DFT results

According to HSEsol, Ca2SiSe4 (Pnma) (remark: without LO-TO splitting) has a highest-frequency Γ mode without LO–TO splitting of 457 cm^-1. According to r2SCAN, Ru₂Ta (Cmmm) has a bare Drude plasma energy of 6.36 eV, a lowest of the three principal unscreened plasma energies of 4.77 eV, a lowest plasmon energy of 10.63 eV, a solar absorptivity of the opaque material of 35 %, a luminous transmittance T_lum for a 10 nm thin film of 14 % and a width of the energy range where the principal components of Re ε differ in sign of 0.00 eV. At the r2SCAN level, BiAu₂Cs₄Sb (Amm2) shows an εs of 11.7. At the r2SCAN level, InZr₂C MAX phase (spin polarisation off) shows an E_f of -0.83 eV/atom. According to PBEsol, HfRh2Cu (P4/mmm) has an elastic Debye temperature θD of 372.0 K. At the r²SCAN+rVV10 level, CuRhSrBa (R3m) shows an absorptive part of the interband relative permittivity at 3 eV of 7.3 and an absorptive part of the interband relative permittivity at 5 eV of 2.6. According to r2SCAN, SrNiIn5 (P4/mmm) has a density of states at the Fermi level of 0.40 per eV per atom. According to HSE06, anti-K2NiF4-type Bi₂Ca₄O ((100) plane strained biaxially by +4.5%, remaining dimensions unchanged) has a theoretical smallest direct gap of 1.348 eV, a strain-induced change in total energy of 33.80 meV per atom and an average of the two in-plane principal stresses (tension taken as positive) of 4.186 GPa. At the r2SCAN level, RhNi₂ (Immm) shows an absorptive part of the interband relative permittivity at 3 eV of 13 and an absorptive part of the interband relative permittivity at 5 eV of 4.7. According to r²SCAN+rVV10, anti-Th3P4-type Nd₄Sb₃ has a shear modulus of 33.0 GPa, a Young modulus of 84.9 GPa, a Poisson's ratio of 0.29, a crystal density of 7.39 g/cm3, an incompressibility K of 66.6 GPa and an AU of 0.31. According to r²SCAN+rVV10, Au₄Sb₂Te₃ (C2/m) has a mean net atomic charge of Au from Bader analysis of -0.35 e, a mean net atomic charge of Sb from Bader analysis of 0.59 e and a mean net atomic charge of Te from Bader analysis of 0.08 e. According to HSE06+SOC, Ir₅Ta₄Sb₅ (I4̄) has an a-axis Seebeck coefficient αa (undoped, T = 900 K) of -326 μV/K and a Seebeck coefficient along c at zero doping and T = 900 K of -296 μV/K. At the r2SCAN level, GaPtPdBa (R3m) shows a resistivity × MFP, worst axis of 49.2 ×10⁻¹⁶ Ω m². According to MACE-MPA-0 (machine-learned potential), neutral V_O (site 1 of 4) in Ti₂Ga₂O₇ (P2₁/c) (44-site supercell, all Δμ = 0 relative to the elemental phases) has an E_f of 4.62 eV. According to r²SCAN+SOC, electron transport in TaCaBaN₃ (Cmcm) has a maximum power factor per unit relaxation time (PF/τ) at 300 K of 7.5 ×10¹⁰ W/(m K² s), a maximum power factor per unit relaxation time (PF/τ) at 600 K of 21 ×10¹⁰ W/(m K² s) and a maximum power factor per unit relaxation time (PF/τ) at 900 K of 39 ×10¹⁰ W/(m K² s). At the DD-RSH-CAM level, O vacancy in orthorhombic Y2W3O12 (Pbcn) (site 8d at 0.24 0.18 0.48) shows a charge-state transition level (+2/0) referenced to the VBM of 5.24 eV, a charge-state transition level (+2/0) under the CBM of 3.71 eV, a charge-state transition level (0/−1) referenced to the VBM of 8.23 eV and a charge-state transition level (0/−1) under the CBM of 0.71 eV.